DFT results

Q: What does r2SCAN give for Co₃HO₆ (space group #31)?
A: The mass density is 5.86 g/cc, the formation energy with respect to competing phases is 7 meV/atom and the cohesive energy Ec is 4.51 eV atom⁻¹.

Q: What does r2SCAN+U give for MnO₆Sr₂Tc (space group #164)?
A: The mass density is 5.68 g/cc and the formation energy with respect to competing phases is 50 meV/atom.

Task: estimate the r2SCAN result for cristobalite-type AsBO₄ (space group #82).
Answer: mass density 3.63 g/cc, formation energy with respect to competing phases -60 meV/atom and cohesive energy Ec 5.23 eV atom⁻¹
In experiments on it, the density is 3.64 g/cm³.

Q: What does r2SCAN+D4 give for C₃I₆Nb₂Ti₄ (space group #12)?
A: The mass density is 6.30 g/cc, the formation energy with respect to competing phases is 177 meV/atom and the density of states at the Fermi level is 0.36 per eV per atom.

Q: What does r2SCAN+rVV10 give for Cs2InAlF6 (space group Fm-3m)?
A: The mass density is 4.85 g/cc, the formation energy with respect to competing phases is 28 meV/atom and the cohesive energy Ec is 4.53 eV atom⁻¹.

Task: estimate the r2SCAN result for BaPt₃ (space group #166).
Answer: mass density 14.75 g/cc, formation energy with respect to competing phases 8 meV/atom, cohesive energy Ec 5.48 eV atom⁻¹ and density of states at the Fermi level 0.55 per eV per atom

Q: What does r2SCAN+rVV10 give for Bi₂Cs₂LiY (space group #137)?
A: The mass density is 5.43 g/cc, the formation energy with respect to competing phases is -29 meV/atom and the cohesive energy Ec is 2.90 eV atom⁻¹.

Q: What does r2SCAN give for GeS₄Sr₂ (space group #4)?
A: The mass density is 3.30 g/cc, the formation energy with respect to competing phases is 42 meV/atom and the cohesive energy Ec is 4.35 eV atom⁻¹.
In experiments on GeS4Sr2 (monoclinic, P21/m), the density is 3.51 g/cm³.

Q: What does r2SCAN+rVV10 give for NaPSSn (space group #24)?
A: The mass density is 3.28 g/cc, the formation energy with respect to competing phases is 149 meV/atom and the cohesive energy Ec is 3.33 eV atom⁻¹.

Task: estimate the r2SCAN result for FeIrMn₂Si (space group #4).
Answer: mass density 9.46 g/cc, formation energy with respect to competing phases 57 meV/atom, cohesive energy Ec 4.98 eV atom⁻¹ and density of states at the Fermi level 0.37 per eV per atom

Q: What does r2SCAN give for F₆PaRb (space group #163)?
A: The mass density is 4.10 g/cc, the formation energy with respect to competing phases is 33 meV/atom and the cohesive energy Ec is 5.38 eV atom⁻¹.

Task: estimate the r2SCAN result for Sn₂Ti₃V (space group #187).
Answer: mass density 6.59 g/cc, cohesive energy Ec 4.51 eV atom⁻¹ and density of states at the Fermi level 0.43 per eV per atom

Task: estimate the PBE result for LiCu3O2 (space group Ibam).
Answer: mass density 5.58 g/cc, formation energy with respect to competing phases -8 meV/atom and cohesive energy Ec 3.87 eV atom⁻¹

Task: estimate the r2SCAN result for Co₆Ge₃Ti₂V (space group #139).
Answer: mass density 8.24 g/cc, formation energy with respect to competing phases 7 meV/atom, cohesive energy Ec 4.93 eV atom⁻¹ and density of states at the Fermi level 0.19 per eV per atom

Q: What does r2SCAN+U give for MnO₄ScTi (space group #15)?
A: The mass density is 4.19 g/cc.

Task: estimate the r2SCAN result for BaPdSi2 (space group P4/nmm).
Answer: mass density 5.15 g/cc, formation energy with respect to competing phases 296 meV/atom, cohesive energy Ec 4.21 eV atom⁻¹ and density of states at the Fermi level 0.67 per eV per atom

Task: estimate the r2SCAN+rVV10 result for In₂S₆Zn₃ (space group #156).
Answer: mass density 4.38 g/cc, formation energy with respect to competing phases 78 meV/atom and cohesive energy Ec 3.43 eV atom⁻¹
Experimentally, In2S6Zn3 (hexagonal) has a density of 4.23 g/cm³.

Q: What does r2SCAN+D4 give for N₂ZnZr (space group #164)?
A: The mass density is 6.24 g/cc.

Task: estimate the r2SCAN result for CeNi4Hg (space group F-43m).
Answer: mass density 11.05 g/cc, formation energy with respect to competing phases 0 meV/atom, cohesive energy Ec 4.14 eV atom⁻¹ and density of states at the Fermi level 0.40 per eV per atom

Task: estimate the PBEsol result for Ta2VWC2 (space group P3m1).
Answer: mass density 13.68 g/cc, average nearest-neighbor distance ⟨dNN⟩ 2.111 angstrom, unit-cell parameter a 3.035 angstrom, unit cell dimension c 9.442 angstrom and ⟨dNN⟩ (W site, 3-fold coordination) 2.118 angstrom

Task: estimate the r2SCAN result for Cs3SbS4 (space group I-43m).
Answer: mass density 3.55 g/cc, formation energy with respect to competing phases 49 meV/atom and cohesive energy Ec 3.12 eV atom⁻¹

Task: estimate the r2SCAN result for NiPW (space group #189).
Answer: mass density 12.45 g/cc, cohesive energy Ec 5.69 eV atom⁻¹ and density of states at the Fermi level 0.80 per eV per atom

Q: What does PBE give for Re2Os2P (space group P63/mmc)?
A: The mass density is 18.43 g/cc, the formation energy with respect to competing phases is 199 meV/atom, the cohesive energy Ec is 7.22 eV atom⁻¹ and the density of states at the Fermi level is 0.62 per eV per atom.

Task: estimate the r2SCAN result for Rb4(TeO3)Te (space group P3m1).
Answer: mass density 4.07 g/cc, formation energy with respect to competing phases -10 meV/atom and cohesive energy Ec 3.27 eV atom⁻¹